First-principles data

- orthorhombic TiW (space group Amm2): r2SCAN (remark: without LO-TO splitting) highest optical phonon frequency at Γ 290 1/cm